DFT results

Compound  Symmetry  Functional  Result
CoYC<sub>2</sub>  No. 38  r2SCAN, quasi-harmonic to first order  mean linear thermal expansion at 300 K by r2SCAN 7.4 10⁻⁶/K; mean linear thermal expansion from 300 to 1000 K by r2SCAN 8.8 10⁻⁶/K; mean Grüneisen parameter at 300 K by r2SCAN 1.42; thermal pressure coefficient at 300 K by r2SCAN 3.64 MPa/K
YNbN2  R3m  r2SCAN, quasi-harmonic to first order  mean linear thermal expansion at 300 K by r2SCAN 5.5 10⁻⁶/K; mean linear thermal expansion from 300 to 1000 K by r2SCAN 6.6 10⁻⁶/K; mean Grüneisen parameter at 300 K by r2SCAN 1.49; thermal pressure coefficient at 300 K by r2SCAN 3.80 MPa/K
NaLa2TaO6  P21/c  r2SCAN, quasi-harmonic to first order  mean linear thermal expansion at 300 K by r2SCAN 10.8 10⁻⁶/K; mean linear thermal expansion from 300 to 1000 K by r2SCAN 12.0 10⁻⁶/K; mean Grüneisen parameter at 300 K by r2SCAN 1.39; thermal pressure coefficient at 300 K by r2SCAN 3.37 MPa/K; thermal expansion along a at 300 K by r2SCAN 13.6 10⁻⁶/K; thermal expansion along b at 300 K by r2SCAN 5.5 10⁻⁶/K